Simulation summary

At the WC level, Sn5C3Ge2 (I-4m2) shows an electronic DOS in a window of about ±0.2 eV centered on the Fermi energy of 0.155 states/eV per atom.
According to PBEsol+SOC, W2CoNiAl4 intermetallic (P4mm) has an electronic DOS in a window of about ±0.2 eV centered on the Fermi energy of 0.547 states/eV per atom.
According to HSE06, monoclinic CoGe (C2/m) has an electronic DOS in a window of about ±0.2 eV centered on the Fermi energy of 0.301 states/eV per atom.
According to PBEsol, MnPt2Co3 intermetallic (C2/m) (-0.75% [010] uniaxial strain) has an electronic DOS in a window of about ±0.2 eV centered on the Fermi energy of 1.532 states/eV per atom, a spin polarisation of the electronic states near the Fermi level of -23.73 %, a maximum site-projected spin moment of 2.879 μ_B, a strain energy of 0.268 meV per atom and a uniaxial stress (+ tensile, − compressive) of -1.071 GPa.
At the HISS level, BaEu4Cd (P4/mmm) (remark: doubtful: it relaxed to a cell whose proportions differ from the given one's by over 8%) shows an electronic DOS in a window of about ±0.2 eV centered on the Fermi energy of 0.830 states/eV per atom, a spin polarisation of the electronic states near the Fermi level of 25.22 % and a maximum site-projected spin moment of 7.361 μ_B.
According to HSE12s, TiW5 intermetallic (C2/m) has an electronic DOS in a window of about ±0.2 eV centered on the Fermi energy of 0.417 states/eV per atom.
According to PBEsol, GaB2As2Sb (Imm2) (+0.5% (100) biaxial strain) has an electronic DOS in a window of about ±0.2 eV centered on the Fermi energy of 0.190 states/eV per atom, a strain energy of 0.675 meV per atom and an average in-plane normal stress (+ tensile, − compressive) of 1.191 GPa.
According to HSE06, yttrium titanium phosphide (YTiP2) (R-3m) has an electronic DOS in a window of about ±0.2 eV centered on the Fermi energy of 0.435 states/eV per atom and an average electron speed at the Fermi level of 5.365 10⁵ m/s.
According to r²SCAN, Ru3Sc3BP2 (P-62m) has an electronic DOS in a window of about ±0.2 eV centered on the Fermi energy of 0.186 states/eV per atom.
At the MGGAC level, Y3PSb2 (P-3m1) shows an electronic DOS in a window of about ±0.2 eV centered on the Fermi energy of 0.102 states/eV per atom.
According to rev-vdW-DF2, HgZnSn2Bi4 intermetallic (I-4) has an electronic DOS in a window of about ±0.2 eV centered on the Fermi energy of 0.152 states/eV per atom.
At the PBEsol+SOC level, Ru2CoCu5 (P3m1) shows an electronic DOS in a window of about ±0.2 eV centered on the Fermi energy of 0.914 states/eV per atom, a maximum site-projected spin moment of 1.307 μ_B and a magnitude of the largest atomic orbital magnetic moment of 0.075 μ_B.
According to r²SCAN+rVV10, the (10-10) surface of La3Pt2NiIn3 (P-62m) (13.1 Å film) has an electronic DOS in a window of about ±0.2 eV centered on the Fermi energy of 0.780 states/eV per atom.
At the r²SCAN level, Rh5Al3 (Cmmm) (+1% biaxial strain in the (001) plane, other dimensions held) shows an electronic DOS in a window of about ±0.2 eV centered on the Fermi energy of 0.550 states/eV per atom, a strain energy of 3.907 meV per atom and an average in-plane normal stress (+ tensile, − compressive) of 4.766 GPa.
At the LDA+SOC level, Ti2TaCu6 intermetallic (P6/mmm) shows an electronic DOS in a window of about ±0.2 eV centered on the Fermi energy of 0.527 states/eV per atom.
At the OFR2 level, C49-titanium disilicide shows an electronic DOS in a window of about ±0.2 eV centered on the Fermi energy of 0.259 states/eV per atom.